monoclinic Ni₈ZnSi₂ [C2/m, no. 12] by r²SCAN -> ρλ along the worst axis 11.3 ×10⁻¹⁶ Ω m²
monoclinic Ba₁₂Pt₅Au [C2/m, no. 12] by r²SCAN+rVV10 -> ρλ along the worst axis 48.8 ×10⁻¹⁶ Ω m²
tetragonal V₃Fe₂ [P4/mmm, no. 123] by r²SCAN -> ρλ along the worst axis 15.8 ×10⁻¹⁶ Ω m², transport spin polarization 14 %
monoclinic AgIn₅Ga [C2/c, no. 15] by r²SCAN -> ρλ along the worst axis 14.0 ×10⁻¹⁶ Ω m²
hexagonal Hf₃Ni₂RhAl₃ [P6̄2m, no. 189] by r²SCAN -> ρλ along the worst axis 41.1 ×10⁻¹⁶ Ω m²
tetragonal V₃Mn₄Fe [P4/mmm, no. 123] by r²SCAN -> ρλ along the worst axis 27.0 ×10⁻¹⁶ Ω m², transport spin polarization 3 %
tetragonal AgCu₂GeSe₄ [I4̄2m, no. 121] by r²SCAN -> ρλ along the worst axis 25.2 ×10⁻¹⁶ Ω m²
monoclinic SrIr₂Sb₂ [C2/m, no. 12] by r²SCAN -> ρλ along the worst axis 31.6 ×10⁻¹⁶ Ω m²
BiCu2F8 [I222] by r²SCAN+U -> ρλ along the worst axis 265 ×10⁻¹⁶ Ω m², transport spin polarization 56 %
tetragonal Ca₂IrPt₃Ge₄ [P4̄m2, no. 115] by r²SCAN -> ρλ along the worst axis 68.2 ×10⁻¹⁶ Ω m²
tetragonal SrRuZnGa₂ [P4/mmm, no. 123] by r²SCAN -> ρλ along the worst axis 34.7 ×10⁻¹⁶ Ω m²
WNi8Pt3 [Pm] by r²SCAN -> ρλ along the worst axis 23.4 ×10⁻¹⁶ Ω m², transport spin polarization 32 %
tetragonal Sr₂Ni₄GaGe₃ [P4̄m2, no. 115] by r²SCAN -> ρλ along the worst axis 24.6 ×10⁻¹⁶ Ω m²
tetragonal Nb₅W₂ [I4/mmm, no. 139] by r²SCAN -> ρλ along the worst axis 8.87 ×10⁻¹⁶ Ω m²
orthorhombic Ti₆VSb [Amm2, no. 38] by r²SCAN -> ρλ along the worst axis 58.5 ×10⁻¹⁶ Ω m²
monoclinic Y₂Co₂Zn₃ [C2/m, no. 12] by r²SCAN -> ρλ along the worst axis 55.8 ×10⁻¹⁶ Ω m²
Y2NiIr4Si3 [P-4m2] by r²SCAN -> ρλ along the worst axis 112 ×10⁻¹⁶ Ω m²
triclinic Nb₄Ru₅Ir [P1̄, no. 2] by r²SCAN -> ρλ along the worst axis 18.6 ×10⁻¹⁶ Ω m²
tetragonal CaCo₂B₂ [I4/mmm, no. 139] by r²SCAN -> ρλ along the worst axis 66.0 ×10⁻¹⁶ Ω m²
SrPt3Au9 [C2/m] by r²SCAN -> ρλ along the worst axis 23.8 ×10⁻¹⁶ Ω m²
tetragonal Ba₂Mg₃GaSn₄ [P4̄m2, no. 115] by r²SCAN -> ρλ along the worst axis 801 ×10⁻¹⁶ Ω m²
tetragonal Cr₅Sb₄ [I4/m, no. 87] by r²SCAN -> ρλ along the worst axis 127 ×10⁻¹⁶ Ω m²
orthorhombic CaGa₂Al [Cmcm, no. 63] by r²SCAN -> ρλ along the worst axis 20.5 ×10⁻¹⁶ Ω m²
tetragonal CaMgAu [I4/mmm, no. 139] by r²SCAN -> ρλ along the worst axis 37.0 ×10⁻¹⁶ Ω m²
monoclinic PbCuOsO₅ [C2/c, no. 15] by r²SCAN+U -> ρλ along the worst axis 915 ×10⁻¹⁶ Ω m²
tetragonal LaMg₆Ge₂ [P4/mmm, no. 123] by r²SCAN -> ρλ along the worst axis 26.0 ×10⁻¹⁶ Ω m²
tetragonal La₂AgAu₄Ge₃ [P4̄m2, no. 115] by r²SCAN -> ρλ along the worst axis 24.5 ×10⁻¹⁶ Ω m²
orthorhombic Y₃PdPt₂ [Cmmm, no. 65] by r²SCAN -> ρλ along the worst axis 11.7 ×10⁻¹⁶ Ω m²
monoclinic Sc₆HfZr₅ [C2/m, no. 12] by r²SCAN -> ρλ along the worst axis 16.2 ×10⁻¹⁶ Ω m²
V4W4Mo3 [I4/mmm] by r²SCAN -> ρλ along the worst axis 11.6 ×10⁻¹⁶ Ω m²
monoclinic Y₂Hf₃Si₄ [P2₁/c, no. 14] by r²SCAN -> ρλ along the worst axis 31.5 ×10⁻¹⁶ Ω m²
monoclinic Ta₆Mo₂Os [C2/m, no. 12] by r²SCAN -> ρλ along the worst axis 16.5 ×10⁻¹⁶ Ω m²